According to r2SCAN, MnRuIrSi in F-43m has a wavelength (dip in reflectance) of 440 nm and a reflectance (dip in reflectance) of 46 %. According to r2SCAN, CaCu₂ in Imma has a wavelength (dip in reflectance) of 720 nm and a reflectance (dip in reflectance) of 62 %. At the r2SCAN level, Ba₂CuIO₆ in I4/mmm shows a wavelength (dip in reflectance) of 430 nm and a reflectance (dip in reflectance) of 5 %. According to r2SCAN, Ru₂HfAl in P4/mmm has a wavelength (dip in reflectance) of 660 nm and a reflectance (dip in reflectance) of 35 %. At the r2SCAN level, ScPd₂Au in Pmmn shows a wavelength (dip in reflectance) of 680 nm and a reflectance (dip in reflectance) of 46 %. At the r2SCAN level, Y₂NiRhGa₄ in Amm2 shows a wavelength (dip in reflectance) of 720 nm and a reflectance (dip in reflectance) of 53 %. According to r2SCAN, HfTiRh₄Zn₂ in P4/mmm has a wavelength (dip in reflectance) of 520 nm and a reflectance (dip in reflectance) of 35 %. According to r2SCAN, Ta₅Nb₆Sb in Immm has a wavelength (dip in reflectance) of 430 nm and a reflectance (dip in reflectance) of 47 %. At the r2SCAN level, Sc₅Ni₂Ru in I4/mcm shows a wavelength (dip in reflectance) of 530 nm and a reflectance (dip in reflectance) of 51 %. At the r2SCAN level, Ti₂MoGe in P4/mmm shows a wavelength (dip in reflectance) of 410 nm and a reflectance (dip in reflectance) of 52 %. According to r2SCAN, Ir₂HfAl in P4/mmm has a wavelength (dip in reflectance) of 480 nm and a reflectance (dip in reflectance) of 40 %. At the r2SCAN level, Mn₂FeNiN in P4/mmm shows a wavelength (dip in reflectance) of 740 nm and a reflectance (dip in reflectance) of 44 %.